Simulation summary

Within r²SCAN, Sr2MgNbO6 (Fm-3m, #225) is found to have a Curie temperature of 131 K, a mean field temperature of 189 K, a Curie Weiss temperature of 189 K and a magnon bandwidth of 947 meV. Within r²SCAN, Sc6RuPd (I4/mmm, #139) is found to have a Curie temperature of 280 K and a magnon bandwidth of 558 meV. Within r2SCAN+U, Mn2F7 (C2/m, #12) is found to have a Curie temperature of 47 K, a mean field temperature of 83 K, a Curie Weiss temperature of 82 K, a magnon bandwidth of 22 meV, a spin wave stiffness of 17 meV Å² and an exchange stiffness of 0.41 pJ/m. NaCr(CO3)2 (R-3, #148) was studied in r2SCAN+U, where its Curie temperature equals 15 K, its mean field temperature equals 29 K, its Curie Weiss temperature equals 29 K, its magnon bandwidth equals 7.6 meV, its spin wave stiffness equals 5.7 meV Å² and its exchange stiffness equals 0.07 pJ/m. Ag3SnF8 (C222, #21) was studied in r²SCAN, where its Curie temperature equals 36 K, its mean field temperature equals 47 K, its Curie Weiss temperature equals 47 K and its magnon bandwidth equals 35 meV. Within r²SCAN, TiVMn (Imma) is found to have a Curie temperature of 1070 K and a mean field temperature of 1610 K. FeP4O11 (P-1, #2) was studied in r2SCAN+U, where its Curie temperature equals 0.67 K, its mean field temperature equals 1.9 K, its Curie Weiss temperature equals -2.0 K and its magnon bandwidth equals 0.26 meV. Within r²SCAN, Sc8PtZn2 (C2/m, #12) is found to have a Curie temperature of 43 K, a mean field temperature of 73 K, a Curie Weiss temperature of 69 K and a magnon bandwidth of 172 meV.